LiLa3Mn2O9 [P-3c1] / r²SCAN+U / unit cell volume: 342.0 Å³ / number of formula units Z: 2
La2GeSe [P4/mmm] / r²SCAN+rVV10 / unit cell volume (4 atoms): 117.2 Å³
rhombohedral CaLaRh [R-3m, rhombohedral] / r²SCAN+rVV10 / cell volume (hexagonal axes, Z = 6): 563.0 Å³ / volume per atom: 31.28 Å³
rhombohedral CoAl3O6 [R3, rhombohedral] / r²SCAN+rVV10 / unit-cell volume (hexagonal axes): 253.8 Å³ / number of atoms in the cell: 30
monoclinic Al12As9SbP2 [Pm, monoclinic] / PET-MAD-S 1.6 (machine-learned potential) / unit cell volume (24 atoms): 552.3 Å³
rhombohedral Cs3PS3 [R3m, rhombohedral] / GGA-PBEsol / cell volume (hexagonal axes, Z = 3): 685.1 Å³
ZnIn2SnN4 [I-42m] / SOGGA / cell volume V: 229.6 Å³ / number of atoms in the cell: 16 / volume per atom: 14.35 Å³
monoclinic FeIn2O5H [C2/c, monoclinic] / r²SCAN+rVV10 / cell volume V: 389.2 Å³ / number of formula units Z: 4
rhombohedral Ta2W3Al2 [R-3m, rhombohedral] / HSEsol+SOC / cell volume (hexagonal axes): 334.4 Å³ / number of formula units Z: 3 / volume per atom: 15.93 Å³
monoclinic TlHfS2Cl [P21/m, monoclinic] / PET-OMat-S (machine-learned potential) / unit cell volume: 273.5 Å³ / number of atoms in the cell: 10
monoclinic SnTaNbO6 [Cm, monoclinic] / r²SCAN / volume of the unit cell (Z = 2): 267.5 Å³
LiDy4CoO8 [C2/m] / r²SCAN+U / unit cell volume (28 atoms): 315.6 Å³